Simulation summary

Ba8 O24 Ti7 Zr1 (I4mm) | r2SCAN | magnetic moment: 0.00 μB per formula unit
C2 Te1 Zr3 (P6_3/mmc) | r2SCAN+rVV10 | magnetic moment per formula unit: 0.00 μB
B2 Ce1 Fe3 (P6/mmm) | SOGGA (remark: another spin order may be lower) | total magnetic moment: 0.55 μB per formula unit
TiMnAu6 (C2/m) | r2SCAN+rVV10 | net magnetic moment: 4.80 μB per formula unit
LaCuS2 (P21/c) | HSE06 | total magnetic moment per formula unit: 0.00 μB
O2 Sr1 (C2/c) | rev-vdW-DF2 | total spin moment per formula unit: 0.00 μB
Ba3 Cr2 O8 (R-3m) | PBE+D3 | total spin moment: 2.00 μB per formula unit
Ag2 Au5 Pd5 (P-4m2) | r2SCAN | net moment: 0.00 μB/formula unit
Ba1 O6 Ta1 V1 (P2_1) | r2SCAN+rVV10 | total spin moment per formula unit: 0.00 μB
Br4 Cs2 I2 Nb1 (I4/mmm) | r2SCAN+rVV10 | net moment: 1.00 μB/formula unit
Ba1 C8 N8 Nb2 (P422) | PBEsol | total magnetic moment: 0.00 μB/formula unit
Ga1 Rb1 Se2 (C2/c) | r2SCAN | net moment per formula unit: 0.00 μB
Pd1 Y1 Zn1 (Pnma) | r2SCAN | total spin moment per formula unit: 0.00 μB
Mg1 Na2 S2 (P-3m1) | r2SCAN+rVV10 | magnetic moment per formula unit: 0.00 μB
RbAlTiO4 (I-4) | r2SCAN+rVV10 | net moment: 0.00 μB/formula unit
Ag1 At1 Mg26 Se26 (R3m) | HSEsol | net magnetic moment: 0.00 μB/formula unit
La1 O4 Os1 (Cmc2_1) | r2SCAN | total spin moment: 0.00 μB per formula unit
Bi1 Pt1 Tb1 (F-43m) | HSE06 (remark: another spin order may be lower) | net moment: 6.00 μB/formula unit
Al1 N2 Ta1 (P6_3mc) | r2SCAN | total magnetic moment: 0.00 μB per formula unit
Cd1 Cl10 Sr4 (I4/m) | r2SCAN+rVV10 | magnetic moment: 0.00 μB per formula unit
Hf4 Ni9 Ti5 (P31m) | WC (remark: another spin order may be lower) | magnetic moment: 1.65 μB/formula unit
Ba1 Mn1 Sb2 (I4/mmm) | r2SCAN+rVV10 | total spin moment per formula unit: 0.00 μB
Lu3YO6 (R3) | r2SCAN | total spin moment: 0.00 μB/formula unit
MgZrCoNi (F-43m) | r2SCAN | net magnetic moment: 0.00 μB per formula unit